We ran r2SCAN+U on BiMnFeAmO6 (P21, No. 4) and found that its valence-band hole effective mass at an angle of 2° to a is 16 m0. We ran r2SCAN+rVV10 on BiCl3 (P-31m) and found that its m_h (∥ ab) is 1.9 m0 and its m*_h,∥c is 1.2 m0. When C8H8Cl2N4Pd (P-1, No. 2) is calculated with r2SCAN+rVV10, the hole mass along the a-axis is 4.0 m0. When RbSb(SO4)F2 (Pna21, No. 33) is calculated with r²SCAN, the b-axis hole mass m_h,b is 1.3 m0, the m*_h,∥c is 6.1 m0 and the hole mass along the a-axis is 7.7 m0. When the cesium barium neptunium sulfide Cs2BaNp2S7 (I4/mmm, No. 139) is calculated with r2SCAN+rVV10, the m_h (∥ ab) is 2.8 m0. When C14H13N3O4S2 (P-1, No. 2) is calculated with r2SCAN+rVV10, the m_h* (2° from b) is 1.3 m0 and the hole effective mass at 2° from the normal to the bc plane is 20 m0. We ran r²SCAN on K2IrCuH6 (P-3m1) and found that its m_h (∥ ab) is 7.3 m0 and its m*_h,∥c is 1.4 m0. When RbPaH2Cl8 (P-1) is calculated with r2SCAN+rVV10, the m_h* at 3° from [1−1−1] is 2.2 m0, the m_h* at 16° from [101] is 7.3 m0 and the m_h* at 17° from [11−1] is 14 m0. When FeCO3 (C2/c) is calculated with r2SCAN+U, the hole effective mass at 14° from the normal to the bc plane is 11 m0 and the b-axis hole mass m_h,b is 23 m0. When CsSrNdBr6 (P-31c) is calculated with r2SCAN+rVV10, the m_h (∥ ab) is 11 m0 and the m*_h,∥c is 2.2 m0. We ran r2SCAN+rVV10 on GaBrCl (C2/m, No. 12) and found that its m_h* at 18° from [10−1] is 0.56 m0, its m_h* at 17° from [101] is 2.4 m0 and its b-axis hole mass m_h,b is 5.4 m0. When the cesium strontium manganese bromide Cs3SrMn2Br9 (P-3m1, No. 164) is calculated with r2SCAN+U+rVV10, the m_h (∥ ab) is 2.8 m0 and the m*_h,∥c is 7.0 m0.